YBi(AsO4)2 in I-4m2 by r2SCAN -> formation energy -2.01 eV per atom
La6SnAs4 in Cmcm by r2SCAN+rVV10 -> formation energy -1.53 eV per atom
tantalum silicide (Ta₅Si) in No. 166 by HSE06 -> formation energy -0.14 eV per atom [experimental value: Ta5Si (phase not stated): formation enthalpy = -135 kJ/mol (298 K)]
BaCa₂Mg₂ intermetallic in No. 127 by r2SCAN -> formation energy -0.03 eV per atom